DFT results

## HgCdSeTe (R3m, rhombohedral)
LDA results
lowest optical phonon at the zone centre (negative if imaginary): 22.92 cm⁻¹

## Ag₃VSe₃S (R3m, rhombohedral)
r2SCAN+rVV10 and r2SCAN results
strongest infrared line: 396 cm-1
strongest infrared line's intensity: 195 km/mol
total infrared intensity: 404 km/mol
highest polar longitudinal frequency: 405 cm-1

## Bi₄GeS₇ (P-3m1, trigonal)
HSE06+D3 results
magnetic moment: 0.00 μB per atom

## wurtzite AlN (P63mc), interstitial H
r²SCAN results
metastable transition level above valence band (+1/0): 3.36 eV
metastable transition level above valence band (0/-1): 1.87 eV

## KNa₂AuS₂ (Pnnm, orthorhombic)
r2SCAN+rVV10 results
energy above hull: 28 meV/atom
cohesive energy: 3.23 eV/atom
density: 4.08 g/cm³
formation energy with spin-orbit coupling: -1.028 eV/atom

## V2O5 (Pmc21)
r²SCAN results
density: 2.88 g/cm³
energy above competing phases: 27 meV/atom
cohesive energy: 5.81 eV/atom
measured: V2O5 (Pmmn): cohesive energy = 5.56 eV per atom; V2O5 (α, Pmmn): density = 3.4 g/cm³

## Cu₂HgSiSeTe₃ (Cm, monoclinic)
MACE-MPA-0 (machine-learned potential) results
lowest optical phonon at the zone centre (negative if imaginary): 34.44 cm⁻¹

## LaGaOSe₂ (Pca2₁, orthorhombic), Ge at the Ga position (GeGa), 1 in 8
DD-r2SCANH results
remark: doubtful
theoretical widest gap near the Fermi level: 1.187 eV

## K₄ZnW₃O₁₂ (P-1, triclinic)
HSE06 results
theoretical band gap: 6.13 eV

## Ba₂CeInS₅ (Cmc2₁, orthorhombic)
r2SCAN+rVV10 results
theoretical least direct gap: 0.16 eV

## Mg₂ZnO₃ (Cmc2₁, orthorhombic)
r2SCAN shifted to the HSE06 gap results
refractive index at 589 nm (along a): 1.74
refractive index at 589 nm (along b): 1.74
refractive index at 589 nm (along c): 1.76

## Rb₂SiAs₂ (Ibam, orthorhombic)
strained cells' levels (r2SCAN, without spin-orbit coupling) results
holes' deformation potential: 1.2 eV

## Ba₂MgAsP (Cmc2₁, orthorhombic)
r2SCAN+rVV10 results
elastic constant (C11): 82.8 GPa
elastic constant (C12): 23.1 GPa
elastic constant (C13): 25.6 GPa
elastic constant (C22): 62.6 GPa
elastic constant (C23): 31.9 GPa
elastic constant (C33): 57.2 GPa

## EuIrCuZn (R3m, rhombohedral)
LDA results
density of states within about 0.2 eV of the Fermi level: 2.194 states/eV per atom
mean Fermi velocity: 0.955 10⁵ m/s
spin polarisation near the Fermi level: 81.03 %
largest spin moment on one atom: 6.606 μB

## SrBiF₆ (R-3m, rhombohedral)
HSE06 results
theoretical band gap: 0.34 eV

## LaYO₃ (lanthanum yttrium oxide) (Cm, monoclinic)
r²SCAN results
energy above competing phases: 39 meV/atom
cohesive energy: 7.05 eV/atom

## Ag₂CdSiS₄ (Pmn2₁, orthorhombic), W at the Cd position (WCd), 1 in 4
HSE06 results
lattice constant a: 7.552 Å
lattice constant b: 7.143 Å
lattice constant c: 6.544 Å
mean distance from the doped site to its 4 nearest neighbours: 2.375 Å
change in volume per atom: -2.006 %

## Th3P4-type La₃Se₄, (110)-oriented surface, terminated by half a plane of Se, with La beneath
r2SCAN+rVV10 results
surface energy: 0.96 J/m²

## MgCdZn₂S₄ (R3m, rhombohedral)
r²SCAN results
lowest optical phonon at the zone centre (negative if imaginary): 41.59 cm⁻¹
mean electronic relative permittivity: 5.002
long-wavelength refractive index (mean over directions): 2.236
birefringence (extraordinary less ordinary index): -0.002

## Na3Ir(NO2)6 (R-3m)
r²SCAN results
field gradient Vzz (N): -6.54 ×10²¹ V/m²
quadrupole coupling size (N): 3.23 MHz
highest NQR line (N): 2.59 MHz

## Y4GeS3 (I4/mmm), (100) surface, ending in Y4GeS3 over Y4GeS3
r²SCAN results
outer atoms move out from slab middle (Y): -0.15 Å
outer atoms move out from slab middle (Ge): 0.26 Å
outer atoms move out from slab middle (S): 0.04 Å

## ErCrO₃ (erbium chromite) (Pnma, orthorhombic), at 300 K
r2SCAN+U results
cubic forces at classical thermal displacements percent of harmonic: 14
four phonon percent of heat carrying phonons scattering: 8
tunnelling percent of conductivity: 4

## LiLa4GaO8 (Cmmm)
HSE06 results
volume: 13.1 Å³ per atom

## Co₂N (dicobalt nitride) (Pnnm, orthorhombic), dilute Cu solute
r²SCAN results
heat of solution of Cu: 0.52 eV
heat of solution of Cu at saturation: 0.52 eV
change of volume by one atom of Cu: 1.6 Å³
excess of the heat at saturation over that from the element: 0.00 eV

## MnFe2Rh (I-4m2)
r²SCAN results
states at the Fermi level: 0.93 per eV per atom

## MgPt₄Au (Cmmm, orthorhombic), (131)-oriented surface
RPBE results
adsorption energy of C by RPBE: 2.16 eV

## GdCuCd (P-62m, hexagonal), (10-10)-oriented surface, 19.2 Å film
CHGNet 0.3.0 (machine-learned potential) results
surface energy: 0.78 J/m²

## Bi₁₂SiO₂₀ (bismuth silicon oxide) (I23, cubic)
r²SCAN results
energy above hull: 0.0 meV/atom
cohesive energy: 4.16 eV/atom
density: 9.08 g/cm³
formation energy with spin-orbit coupling: -1.313 eV/atom
measured: density = 9.3 g/cm³ (sillenite)

## RaMnP₂O₇ (P-1, triclinic)
r2SCAN+U results
formation energy: -2.78 eV per atom

## Li₂CN₂ (lithium carbodiimide) (I4/mmm, tetragonal), Ca at the Li position (CaLi)
r2SCAN with HSE06 band edges results
zero phonon line (hole capture at charge 0): 4.06 eV
relaxation energy (hole capture at charge 0): 0.82 eV
mean phonon energy (hole capture at charge 0): 73 meV
emission peak if radiative (hole capture at charge 0): 3.24 eV

## Mg₂ZrZn (P4mm, tetragonal)
r²SCAN results
mean Bader basin volume (Mg): 13.2 Å³
mean Bader basin volume (Zr): 27.1 Å³
mean Bader basin volume (Zn): 27.0 Å³

## Fm-3m Cu (100) on top of Pna2₁ ZnSiN₂ (010)
r2SCAN+rVV10 results
shortest distance across: 2.01 Å
interface dipole: -0.198 eV